First-principles data

| formula | symmetry | functional | remark | result |
|---|---|---|---|---|
| 6R-CaSi2 | R-3m | GGA-PBEsol | - | conventional cell volume (hexagonal axes) 382.7 Å³; number of formula units Z 6 |
| KTl2InBr6 | R-3 | r²SCAN+rVV10 | - | conventional cell volume (hexagonal axes) 1042 Å³; number of atoms in the cell 30 |
| Ca2HfS4 | Cmmm | r²SCAN | - | conventional cell volume 348.0 Å³; number of atoms in the cell 14 |
| V2CuGa | #123 | LDA | - | conventional cell volume 49.53 Å³; number of atoms in the cell 4 |
| Ti2MnFe | Fm-3m | GGA-PBEsol | - | conventional cell volume (16 atoms) 200.7 Å³ |
| ScGa2AlN4 | #111 | GGA-PBE | - | conventional cell volume 97.50 Å³; number of formula units Z 1; volume per atom 12.19 Å³ |
| ordered CdSe0.5Te0.5 | #115 | GGA-PBE | - | conventional cell volume 133.5 Å³; number of atoms in the cell 4 |
| fcc iron | #225 | r²SCAN | not the ground state; doubtful | conventional cell volume 48.59 Å³; number of atoms in the cell 4 |